FeCoPt2Ni2 (space group P-6m2) | PBEsol | unit cell volume: 74.00 Å³ | number of atoms in the cell: 6 | volume per atom: 12.33 Å³
Sr2Cd2As3 (space group C2/m) | r²SCAN+rVV10 | cell volume (28 atoms): 730.0 Å³ | volume per atom: 26.07 Å³
orthorhombic In3P2As (space group Imm2) | PBEsol | conventional cell volume (Z = 2): 315.7 Å³ | volume per atom: 26.31 Å³
rock-salt GeS (space group Fm-3m) | SevenNet-0 (machine-learned potential) | cell volume V (Z = 4): 161.7 Å³
trigonal LiTa6Nb12C15S6 (space group P-31m) | r2SCAN | cell volume (40 atoms): 520.4 Å³ | volume per atom: 13.01 Å³
rhombohedral CsScS2 (space group R3m) | LDA | cell volume V (hexagonal axes, 12 atoms): 290.1 Å³
Ba4AcIn2SnO10 (space group P4/mmm) | r2SCAN | conventional cell volume: 611.3 Å³ | number of formula units Z: 2
monoclinic Ni4AuAgIn6 (space group P2/m) | PBEsol | volume of the conventional unit cell (Z = 1): 222.1 Å³ | volume per atom: 18.51 Å³
orthorhombic Ba2HgGeO5 (space group Pmm2) | MACE-MPA-0 (machine-learned potential) | volume of the conventional unit cell (9 atoms): 162.5 Å³
Yb2CdS4 thiospinel | revPBE | cell volume: 1448 Å³ | number of formula units Z: 8
tetragonal Cu4Zn (space group I4/m) | PET-MAD-S 1.6 (machine-learned potential) | volume of the unit cell: 118.5 Å³ | number of atoms in the cell: 10
orthorhombic Sc2ZrN (space group Immm) | PET-OMAD-S (machine-learned potential) | unit cell volume (Z = 2): 140.8 Å³
tetragonal Li2BaP2 (space group I4/mmm) | r²SCAN+rVV10 | conventional cell volume (Z = 2): 197.4 Å³
orthorhombic Mo2TiVSe8 (space group Pmm2) | r²SCAN+D3(BJ) | conventional cell volume (Z = 1): 248.1 Å³
orthorhombic ZrNbZn6 (space group Amm2) | r2SCAN | unit cell volume (48 atoms): 748.8 Å³ | volume per atom: 15.60 Å³
orthorhombic Na2AgCl3 (space group Immm) | SevenNet-l3i5+D3(BJ) (machine-learned potential) | unit cell volume: 257.6 Å³ | number of atoms in the cell: 12
hexagonal TlGaSeTe (space group P-6m2) | PBE+D3(BJ) | unit-cell volume: 238.5 Å³ | number of atoms in the cell: 8 | volume per atom: 29.81 Å³
tetragonal NaMgSb (space group P4/nmm) | LDA | unit-cell volume: 154.3 Å³ | number of atoms in the cell: 6 | volume per atom: 25.72 Å³
orthorhombic Mg3PAs (space group Cmme) | PET-MAD-S 1.6 (machine-learned potential) | unit cell volume: 448.1 Å³ | number of atoms in the cell: 20
Cs2SI3ClBr2 (space group Fmm2) | r2SCAN | cell volume V (Z = 4): 1386 Å³ | volume per atom: 38.51 Å³
hexagonal Ca4CdSi7 (space group P-6m2) | r2SCAN | unit cell volume (Z = 1): 255.8 Å³
hexagonal AuAg (space group P-6m2) | LDA | cell volume (2 atoms): 32.94 Å³
monoclinic Cu5MnF12 (space group C2/m) | r²SCAN+U | unit-cell volume: 417.2 Å³ | number of atoms in the cell: 36
Mg2GeSiAs4 (space group I-4) | PET-OMat-S (machine-learned potential) | unit cell volume: 397.6 Å³ | number of formula units Z: 2
monoclinic SnGe3O8 (space group C2/m) | rigid-ion Morse (force field) | volume of the conventional unit cell (24 atoms): 240.0 Å³
rhombohedral Mg2Mo3O8 (space group R3m) | r2SCAN | unit cell volume (hexagonal axes, Z = 3): 442.3 Å³
CdZnSSe (space group R3m) | PBEsol | cell volume (hexagonal axes, 24 atoms): 562.8 Å³
orthorhombic CrAl2N3 (space group Pmmn) | PBEsol (remark: not the ground state) | conventional cell volume: 100.5 Å³ | number of atoms in the cell: 12
cubic Mg3Sc (space group Pm-3m) | PET-MAD-S 1.6 (machine-learned potential) | volume of the conventional unit cell (4 atoms): 92.79 Å³ | volume per atom: 23.20 Å³
Pd2CdAl3 (space group Fmm2) | PET-OMat-S (machine-learned potential) | volume of the conventional unit cell: 418.1 Å³ | number of formula units Z: 4
trigonal SnReSTe3 (space group P3m1) | rev-vdW-DF2 | unit-cell volume: 149.1 Å³ | number of atoms in the cell: 6 | volume per atom: 24.85 Å³
Ba2SrZn (space group Cmm2) | PBEsol (remark: doubtful: it relaxed to a cell whose proportions differ from the given one's by over 8%) | unit cell volume: 338.8 Å³ | number of atoms in the cell: 8 | volume per atom: 42.35 Å³